DFT results

| Crystal | Space group | Case | Method | Calculated band-gap energy [eV] | measured |
|---|---|---|---|---|---|
| ordered In0.25Ga0.25Al0.5P | I-42m | - | HSE06@PBE | 2.33 | - |
| N4 Si3 | P-43m | - | hybrid DFT (HSE06) | 4.10 | N4 Si3 (amorphous): band gap 5.0 eV (approximate value) |
| Ge1 N2 O1 Si1 | P2_1 | - | DFT (r2SCAN) | 4.46 | - |
| Al1 Ni1 | P4/mmm | fixed NiCu cell | AM05 | 0.00 | unstrained Al1 Ni1 (CsCl structure, Pm-3m): band gap 0 eV (metallic, no gap) |
| Cd3 Li1 Mg1 P3 | Cm | - | DD-RSH-CAM with spin-orbit coupling | 1.25 | - |
| N2 Sc1 V1 | P6_3/mmc | - | hybrid DFT (HSE06) | 0.55 | - |
| AlB2-type YB2 | P6/mmm | - | r2SCAN+rVV10 | 0.00 | band gap 0 eV (metallic, no gap) |
| ordered Hf0.5Zr0.5C | P4/mmm | SL with (m, n) = (1, 1) | RPBE | 0.00 | - |
| VPtS2Se2 | P2/m | - | LDA (VWN) | 0.00 | - |
| trirutile Al2TeO6 | - | - | an optimally tuned hybrid with spin-orbit coupling | 5.43 | - |
| C1 Mo1 Nb1 Si1 | P-6m2 | - | DFT (PBE) | 0.00 | - |
| Zn2Si2O3(PO4)2 | P1 | - | DFT (r2SCAN) | 4.73 | - |
| C15 YIr2 | Fd-3m | -0.5% biaxial strain in the (001) plane | DFT (PBEsol) | 0.00 | unstrained YIr2 (Fd-3m): band gap 0 eV (a metal, no gap) |
| Na3 O3 Sb1 | I-43m | - | DD-r2SCANH with spin-orbit coupling | 5.30 | - |
| LaBiO2Se | I4mm | - | hybrid DFT (HSE06) | 2.20 | - |
| CaIn2P2 | P63/mmc | - | hybrid DFT (HSE06) | 1.12 | - |